Computed values

MnPt3Zn4 [I4/mmm, no. 139] / r²SCAN / net magnetic moment per formula unit 3.77 μB
GaAlI2Cl2 [C2, no. 5] / r2SCAN+D4 / magnetic moment 0.00 μB/formula unit
Sr2CaHgHf2ZrTiO12 [P1, no. 1] / r²SCAN / net magnetic moment 0.00 μB per formula unit
Mo2VS4Se2 [P3m1, no. 156] / optB88-vdW / magnetic moment 0.87 μB per formula unit
Rb2Bi3 [Fmmm, no. 69] / r2SCAN+rVV10 / magnetic moment 0.00 μB per formula unit
Zr6Pb2Se [P-62m, no. 189] / r²SCAN / net moment 0.00 μB per formula unit
Zn3V2O8 [Cmce] / r²SCAN / total magnetic moment per formula unit 0.00 μB
BaHg5 [P6/mmm, no. 191] / r²SCAN / total spin moment 0.00 μB per formula unit
Ta15Al [Pm-3m, no. 221] / r²SCAN / magnetic moment 0.00 μB per formula unit
CsBaMn2I8 [P-3] / r2SCAN+U+rVV10 / total magnetic moment 9.0 μB/formula unit
KNaMg2F6 [Amm2, no. 38] / r²SCAN / total magnetic moment per formula unit 0.00 μB
Ca2Ni7ZnP3 [I-4m2, no. 119] / PBE / total magnetic moment 0.00 μB per formula unit
Cs2(NO2)Cl [Pmc2_1, no. 26] / HSE06+D3 / total spin moment per formula unit 0.00 μB
V3S2Te4 [P3m1, no. 156] / r2SCAN+rVV10 (remark: another spin order may be lower) / magnetic moment 3.18 μB per formula unit
Hg3Ga2S2Br4 [P-1] / r2SCAN+rVV10 / net moment per formula unit 0.00 μB
Ce2Os3Ir [P6_3/mmc, no. 194] / PBE / magnetic moment per formula unit 0.00 μB